Ag2InGaS4 in I-4 | derived from AMSET without the carriers' screening of phonons (r2SCAN's bands fitted to HSE06's, with spin-orbit coupling), and from the phonons' Boltzmann equation (r2SCAN) | p-type zT_max at 900 K with κ_lat extrapolated from 300 K 1.616